Computed values

* Al₃Rh₂Nb in #123: hybrid DFT (HSE06) conventional cell volume 85.28 Å³, number of formula units Z 1
* Mg₃CaF₈ in #221: vdW-DF-cx conventional cell volume 134.6 Å³, number of formula units Z 1, volume per atom 11.22 Å³